First-principles data

Crystal & Space group & Functional & Result \\
\hline
monoclinic Na$_{3}$Al$_{2}$(PO$_{4}$)$_{3}$ & C2/c & DFT-r2SCAN & unit cell volume (Z = 4) 878.4 Å³; volume per atom 10.98 Å³ \\
NbP2S8 & P-4n2 & DFT-r2SCAN & cell volume (44 atoms) 1120 Å³ \\
trigonal PbRuPAs & P3m1 & DFT-PBEsol & unit cell volume 91.83 Å³; number of formula units Z 1 \\
hexagonal indium nitride & - & optB86b-vdW & cell volume V (Z = 2) 63.00 Å³ \\
orthorhombic InGaSeTe & Fmmm & PET-MAD-S 1.6 (machine-learned potential) & unit cell volume 920.1 Å³; number of atoms in the cell 32 \\
rhombohedral Ca$_{4}$MgCdNiS$_{7}$ & R3m & DFT-r2SCAN & volume of the conventional unit cell (hexagonal axes) 861.8 Å³; number of formula units Z 3 \\
orthorhombic tantalum niobium silicide (Ta$_{2}$NbSi$_{6}$) & C222 & SevenNet-l3i5 (machine-learned potential) & conventional cell volume 264.9 Å³; number of formula units Z 2 \\
orthorhombic ruthenium nickel germanide (RuNiGe$_{2}$) & Pmc2$_{1}$ & DFT-PBEsol & unit cell volume (8 atoms) 110.5 Å³ \\